Computed values

* cubic RhLi7 (Fm-3m): r²SCAN unit cell volume 505.9 Å³, number of formula units Z 4, volume per atom 15.81 Å³
* tetragonal Nb2W2CN (P4mm): PET-MAD-S 1.6 (machine-learned potential) unit cell volume 76.60 Å³, number of atoms in the cell 6
* tetragonal InNbO3 (I-42d): r²SCAN unit cell volume 602.0 Å³, number of formula units Z 8, volume per atom 15.05 Å³
* tetragonal InGa2AlAs4 (I-42m): r²SCAN+SOC unit cell volume 385.6 Å³, number of formula units Z 2
* monoclinic ordered LiBSe0.5S1.5 (C2): r²SCAN unit cell volume (16 atoms) 247.5 Å³, volume per atom 15.47 Å³
* trigonal SbNO (P3_2): MACE-MPA-0 (machine-learned potential) unit cell volume 173.2 Å³, number of atoms in the cell 9
* trigonal SeP2O6F2 (P-3): HSE06+D3 unit cell volume (Z = 1) 144.6 Å³
* cubic ScMgRuH6 (F-43m): r²SCAN unit cell volume 294.1 Å³, number of atoms in the cell 36, volume per atom 8.170 Å³
* tetragonal ordered BaSe0.75Te0.25 (I4/mmm): r²SCAN unit cell volume 617.4 Å³, number of atoms in the cell 16, volume per atom 38.59 Å³
* orthorhombic Rb2GeP2 (Ibam): r²SCAN+rVV10 unit cell volume 608.2 Å³, number of atoms in the cell 20, volume per atom 30.41 Å³
* Pt2Ni2GeSi (P4mm): WC unit cell volume 79.09 Å³, number of formula units Z 1
* cubic HfOS (P2_13): MACE-MPA-0 (machine-learned potential) unit cell volume (Z = 4) 183.5 Å³
* rhombohedral Cd2Fe3Si (R-3m): r²SCAN unit cell volume (hexagonal axes, Z = 3) 264.9 Å³
* monoclinic ScPd2 (C2/m): r²SCAN unit cell volume (12 atoms) 196.8 Å³, volume per atom 16.40 Å³
* tetragonal SrPtZn (P4/nmm): r²SCAN unit cell volume 137.0 Å³, number of formula units Z 2
* monoclinic GaY2BAs4 (Pm): PBEsol unit cell volume (8 atoms) 174.2 Å³